At the r2SCAN+rVV10 level, Ni1 Pt1 Te3 in R3̄m shows an elastic stiffness constant C11 of 146 GPa, an elastic stiffness constant C12 of 69.2 GPa, an elastic stiffness constant C13 of 29.1 GPa, an elastic stiffness constant C33 of 50.6 GPa, an elastic stiffness constant C44 of 29.1 GPa and an elastic stiffness constant C14 of 19.6 GPa.
According to r²SCAN, ordered CoGe₀.₅Si₀.₅ in P2₁ has an elastic stiffness constant C44 of 113 GPa, an elastic stiffness constant C55 of 112 GPa, an elastic stiffness constant C66 of 114 GPa, an elastic stiffness constant C15 of 0.8 GPa, an elastic stiffness constant C25 of 1.9 GPa and an elastic stiffness constant C35 of -4.5 GPa.